| crystal | space group | method | remark | result |
|---|---|---|---|---|
| Mn₃Sn | P6₃/mmc | SevenNet-0 (machine-learned potential) | - | unit-cell volume 113.2 Å³; number of formula units Z 2 |
| Ta3WSiB4 | Pmmn | r2SCAN | - | unit-cell volume (Z = 2) 200.3 Å³ |
| YScSn₂ | Amm2 | PBEsol | - | unit-cell volume (Z = 2) 199.3 Å³; volume per atom 24.91 Å³ |
| RaNbO₃ | Pm-3m | r2SCAN | - | unit-cell volume (Z = 1) 71.20 Å³; volume per atom 14.24 Å³ |
| Sr₂LaNbO₆ | I4/m | revTPSS | - | unit-cell volume 308.8 Å³; number of formula units Z 2 |
| NaTaF6 | Fm-3m | B3PW91 | - | unit-cell volume 614.5 Å³; number of formula units Z 4 |
| rhombohedral S | - | PBE0 | it relaxed far from the starting structure | unit-cell volume (hexagonal axes, 18 atoms) 592.4 Å³ |
| NdCu2Zn2Ga4 | P4/mmm | r2SCAN | - | unit-cell volume 146.2 Å³; number of atoms in the cell 9 |
| RuOsAl₂ | P4/mmm | LAK | - | unit-cell volume (4 atoms) 54.52 Å³ |
| Lu₂PBi | P4/nmm | r2SCAN | - | unit-cell volume (8 atoms) 228.3 Å³ |
| Ni₅Ag₄ | I4/m | r2SCAN | - | unit-cell volume (18 atoms) 250.8 Å³ |
| PbGa2Se2Te2 | Cccm | PBEsol | - | unit-cell volume (Z = 4) 798.3 Å³ |
| spinel Co₂AlO₄ | - | PBEsol | - | unit-cell volume (56 atoms) 541.3 Å³ |
| nisbite (NiSb₂) | - | PET-OMAD-S (machine-learned potential) | - | unit-cell volume 124.0 Å³; number of atoms in the cell 6 |
| NbRu3O8 | Cmmm | GFN1-xTB (tight binding) | - | unit-cell volume 256.5 Å³; number of atoms in the cell 24 |
| AsGa3N2Sb2 | Cm | PBEsol | - | unit-cell volume 294.7 Å³; number of formula units Z 2 |
| Rb₂MnSe₂ | Ibam | r2SCAN+rVV10 | - | unit-cell volume 643.2 Å³; number of formula units Z 4 |
| AuIn₃Bi | P4/nmm | r2SCAN | - | unit-cell volume 270.1 Å³; number of atoms in the cell 10; volume per atom 27.01 Å³ |
| Cs₂SrRuO₆ | Fm-3m | PET-OMat-S (machine-learned potential) | - | unit-cell volume 691.9 Å³; number of atoms in the cell 40; volume per atom 17.30 Å³ |
| Ag₆GeO₄(SO₄) | I4₁/amd | HSE06 | - | unit-cell volume (Z = 4) 932.5 Å³; volume per atom 14.57 Å³ |
| ordered Cd₀.₈Zn₀.₂S₀.₂Te₀.₄Se₀.₄ | C2 | PET-MAD-S 1.6 (machine-learned potential) | - | unit-cell volume 1168 Å³; number of atoms in the cell 40 |
| Ag₂Sn | P-1 | HSE06 | - | unit-cell volume (Z = 2) 120.3 Å³; volume per atom 20.06 Å³ |
| ZnHfN₂ | P3m1 | HSE06 | - | unit-cell volume (4 atoms) 48.40 Å³ |
| AgAuSSe | R3m | MACE-MPA-0 (machine-learned potential) | - | unit-cell volume (hexagonal axes) 299.7 Å³; number of atoms in the cell 12 |